SnZr₂S₃Se₃ (R3)
functional: rev-vdW-DF2
unit cell volume (hexagonal axes): 662.7 Å³
number of formula units Z: 3

LiScO₂ (I4̄2d)
functional: r2SCAN meta-GGA
conventional cell volume: 197.6 Å³
number of atoms in the cell: 16
volume per atom: 12.35 Å³

GeGaSbTe4 (R3m)
functional: rev-vdW-DF2
conventional cell volume (hexagonal axes, 21 atoms): 620.2 Å³

Zn₂WO₄ (C2/c)
functional: PET-MAD-S 1.6 (machine-learned potential)
unit cell volume (Z = 4): 375.7 Å³

ordered Sr₀.₅Ca₀.₅TiO₃ (Cmmm)
functional: rigid-ion Morse (force field)
conventional cell volume (20 atoms): 234.3 Å³

Ta₂W₃Mo₄ (P3̄m1)
functional: r2SCAN meta-GGA
unit cell volume: 145.3 Å³
number of formula units Z: 1

KFe2As2 (I4/mmm)
functional: r2SCAN meta-GGA
cell volume (10 atoms): 216.7 Å³
volume per atom: 21.67 Å³

Pd₂ZrSi₂ (I4/mmm)
functional: HISS
unit cell volume: 155.9 Å³
number of formula units Z: 2

TiRu₃Al₂ (Cmmm)
functional: DFT (PBEsol)
volume of the unit cell (12 atoms): 162.4 Å³

Tl4CdO3 (R-3m)
functional: r2SCAN meta-GGA
unit-cell volume (hexagonal axes, 24 atoms): 502.1 Å³

RhCo₃C (Pm3̄m)
functional: SCAN+rVV10
remark: doubtful
unit cell volume (Z = 1): 53.12 Å³
volume per atom: 10.62 Å³

ordered Sc₂Se₁.₅S₀.₅Te (C2)
functional: HSE06 hybrid DFT
cell volume: 529.8 Å³
number of atoms in the cell: 20